Simulation summary

Mg2Co5B4 (Pbam) was studied in r2SCAN, quasi-harmonic to first order, where its direction-averaged linear expansion coefficient α_L(300 K) computed with the r2SCAN functional equals 9.2 10⁻⁶/K, its linear thermal expansivity α averaged from 300 K to 1000 K using the r2SCAN meta-GGA equals 10.9 10⁻⁶/K, its average Grüneisen parameter at 300 K (r2SCAN) equals 1.59 and its constant-volume thermal pressure coefficient at 300 K from the r2SCAN functional equals 5.53 MPa/K.